First-principles data

Task: estimate the r²SCAN result for a (011) slab of Sc-Mg-Au compound ScMg₃Au₂ (Pmc2₁) (outermost layer half a layer of Mg, subsurface Mg, Au and Mg and, on the other side, outermost layer half a layer of Mg, subsurface Au and Mg).
Answer: average surface energy of the two slab faces 1.07 J m-2 and directionally averaged mean tensile surface stress f 1.0 N/m

Task: estimate the r²SCAN result for a (101̄0) slab of Ca-Cd-Sn compound CaCdSn (P6̄2m) (outermost layer Cd, subsurface Sn).
Answer: work function φ 3.98 eV

Task: estimate the HSE06 result for Pd4Ag5 (I4/mmm) (remark: doubtful).
Answer: DOS near E_F (about ±0.4 eV) 0.274 states/eV per atom

Q: What does r2SCAN+SOC give for CrMn2Ru (P4/mmm)?
A: The magnetocrystalline anisotropy constant is 0.37 MJ/m³, the MAE is 0.043 meV per magnetic atom, the μ₀H_K is 1.1 T, the magnetic hardness parameter κ is 0.79, the upper limit of the energy product is 149 kJ/m³ and the spin-only saturation magnetization μ₀M_s is 0.87 T.

Task: estimate the r2SCAN+U result for Li₂MgO₂ (lithium magnesium oxide) (Ibca) (NM calculation).
Answer: formation energy -2.36 eV atom⁻¹

Task: estimate the r²SCAN result for the Ta-W compound Ta₄W (R3̄m) (-4.5% uniaxial strain parallel to [112̄0]).
Answer: lowest zone-centre optic mode frequency (negative when imaginary) 127.3 cm-1

Task: estimate the r²SCAN result for Zn₆Te₅S (P31m).
Answer: formation energy -0.61 eV atom⁻¹

Q: What does HSE06 give for a random substitutional alloy of Y₆W₀.₂₅Te₀.₇₅O₁₂ (R3̄)?
A: The calculated band-gap energy is 4.64 eV.

Task: estimate the MS2 result for MgIn2S4 (Imma).
Answer: formation energy -0.90 eV atom⁻¹

Q: What does r2SCAN+U give for RaNiF₄ (radium nickel fluoride) (Cmc2₁)?
A: The Ni spin moment magnitude (with SOC) is 1.72 μB.

Q: What does r2SCAN with HSE06 band edges give for a B-for-Zr substitution in ordered Hf₀.₅Zr₀.₅O₂ (P2₁)?
A: The ε(−/0) − E_v is 1.30 eV and the E_c − ε(−/0) is 4.41 eV.

Experimentally, WO3 (P21/c) has a band gap of 2.8 eV (approximate).
Q: What does r²SCAN give for WO₃ (tungsten oxide) (P4̄2₁m)?
A: The calculated band-gap energy is 1.63 eV.

Q: What does r²SCAN give for Ti₅Rh₆Ge (titanium rhodium germanide) (P2/m) (remark: metallic, and in good metals electrons carry most of the heat)?
A: The B/G ratio is 2.58, the P-wave velocity V_P is 5.96 km s⁻¹, the transverse speed of sound is 3.01 km s⁻¹, the v_m is 3.38 km s⁻¹, the θ_D is 412 K and the minimum lattice thermal conductivity is 1.1 W m⁻¹ K⁻¹.

Q: What does r²SCAN give for ErAgGe (P-62m)?
A: The average Bader charge of Er is 1.60 e, the average Bader charge of Ag is -0.46 e and the average Bader charge of Ge is -1.14 e.

Q: What does r²SCAN give for the Zr-Rh-Al compound Zr₂Rh₃Al (P6₃/mmc)?
A: The density of states at the Fermi level is 0.66 per eV per atom.

Task: estimate the r²SCAN result for Zr2Cr2Ge2C (C2/m).
Answer: V_zz(C) -2.16 ×10²¹ V/m² and (V_xx − V_yy)/V_zz at the C site 0.23

Q: What does r²SCAN give for PaRuIn (C2/m)?
A: The interband ε_2 at 3 eV is 16 and the interband ε_2 at 5 eV is 13.

Task: estimate the r²SCAN result for Cs2Zn3PuF12 (R-3m).
Answer: volume per atom 16.5 Å³ per atom

Q: What does r²SCAN give for CoNiPd6 (P4/mmm)?
A: The calculated band-gap energy is 0.00 eV.

Q: What does r²SCAN give for the Hf-Cd-In compound HfCd₂In (P4/mmm)?
A: The interband ε_2 at 0.5 eV is 17, the interband ε_2 at 0.75 eV is 18, the interband ε_2 at 1 eV is 18, the interband ε_2 at 1.25 eV is 17, the interband ε_2 at 1.5 eV is 17 and the interband ε_2 at 2 eV is 25.

Task: estimate the HSE06 result for electrons in TmP (Fm-3m).
Answer: S (900 K, doping 1e+18 cm⁻³) -15 uV/K, S (900 K, doping 1e+19 cm⁻³) -15 uV/K, S (900 K, doping 1e+20 cm⁻³) -20 uV/K and S (900 K, doping 1e+21 cm⁻³) -42 uV/K

Q: What does r²SCAN give for the Sr-Ir-Zn compound Sr₂IrZn₆ (P3̄m1)?
A: The rigidity modulus is 24.8 GPa, the Young modulus is 64.8 GPa, the Poisson ratio (ν) is 0.31, the density is 7.20 g/cm3, the bulk modulus B is 53.6 GPa and the universal anisotropy index A^U is 1.6.

Q: What does r²SCAN give for WB₂ on a β-Ga₂O₃(2̄01) substrate?
A: The specific interface energy γ_i is 1.15 J m-2.

Q: What does r²SCAN give for ordered Ba₀.₅Ca₀.₅La (P4mm)?
A: The largest on-site spin moment (sphere-integrated) is 0.18 μB.